{"formula": "NpPa3Tl4O12", "sg": "#229", "xc": "r2SCAN meta-GGA", "net moment [μB per atom]": 0.00}
{"formula": "Nd4Ti3SnO14", "sg": "R-3m", "xc": "r2SCAN meta-GGA", "remark": "4f moments left out", "net moment [μB per atom]": 0.00}
{"formula": "In2Ag3Sc", "sg": "#194", "xc": "r2SCAN meta-GGA", "net moment [μB per atom]": 0.00}
{"formula": "TaIn2O5", "sg": "#2", "xc": "r2SCAN meta-GGA", "net moment [μB per atom]": 0.00}
{"formula": "ZrPdCoO6", "sg": "#13", "xc": "r2SCAN+U", "net moment [μB per atom]": 0.00}
{"formula": "MnCuO3", "sg": "#2", "xc": "r2SCAN meta-GGA", "net moment [μB per atom]": 0.40}
{"formula": "bonshtedtite (Na3FeCO7P)", "xc": "r2SCAN+U", "net moment [μB per atom]": 0.00}
{"formula": "ZnSnP2", "sg": "Pna21", "xc": "r2SCAN meta-GGA", "net moment [μB per atom]": 0.00}
{"formula": "NpAcLi2F8", "sg": "#82", "xc": "r2SCAN+U", "net moment [μB per atom]": 0.33}
{"formula": "SrRhO3", "sg": "Pnma", "xc": "r2SCAN meta-GGA", "net moment [μB per atom]": 0.20}
{"formula": "Ge3SiTe5", "sg": "P3m1", "xc": "r2SCAN+rVV10", "net moment [μB per atom]": 0.00}
{"formula": "Mg2V3S5", "sg": "P-6m2", "xc": "r2SCAN meta-GGA", "net moment [μB per atom]": 0.00}